First-principles data

We ran PBEsol on IrO₂ (space group P4₂/mnm, No. 136) and found that its unit cell volume (Z = 2) is 63.32 Å³ and its volume per atom is 10.55 Å³.
When ordered Ba₀.₅Ca₀.₅Cu₄As₂ (space group C2/m, No. 12) is calculated with r²SCAN, the unit cell volume (28 atoms) is 489.1 Å³.
We ran optB88-vdW on rock-salt ScN (space group Fm-3m) and found that its unit cell volume (Z = 4) is 91.42 Å³.
We ran LDA on AgS (space group C2/c) and found that its unit-cell volume is 145.2 Å³, its number of formula units Z is 4 and its volume per atom is 18.15 Å³.
When Cd₇Mg₁₆Sb₂Te₂₃ (space group P1, No. 1) is calculated with HSEsol, the unit-cell volume (48 atoms) is 1617 Å³ and the volume per atom is 33.68 Å³.
When Ba₂HfO₆Pb (space group R3̄, No. 148) is calculated with PBEsol, the volume of the unit cell (hexagonal axes) is 447.0 Å³, the number of formula units Z is 3 and the volume per atom is 14.90 Å³.
We ran r2SCAN+rVV10 on PbSb2Te (space group R3m) and found that its unit cell volume (hexagonal axes) is 394.9 Å³ and its number of atoms in the cell is 12.
When Sc₄Zn₁₁Zr₉ (space group Cmmm, No. 65) is calculated with r²SCAN, the unit cell volume (Z = 2) is 904.8 Å³.
When O₄₀Ru₁₂Sr₇ (space group P1̄, No. 2) is calculated with r²SCAN, the volume of the conventional unit cell is 828.4 Å³ and the number of atoms in the cell is 59.
When SbSeTeY (space group R3m, No. 160) is calculated with PBEsol, the conventional cell volume (hexagonal axes) is 340.2 Å³ and the number of formula units Z is 3.
When CuN₃Si₂ (space group Cc, No. 9) is calculated with r²SCAN, the volume of the conventional unit cell (24 atoms) is 232.6 Å³.
When LuCuCd (space group P63/mmc) is calculated with r²SCAN, the unit-cell volume (Z = 2) is 119.1 Å³.